[rVV10] trigonal Zr3S3Se2Te (P3m1), under biaxial strain of -2.4% in the (0001) plane, other dimensions fixed: theoretical VBM–CBM gap = 0.00 eV
[revPBE] MoSi2-type Al2Os: theoretical VBM–CBM gap = 0.30 eV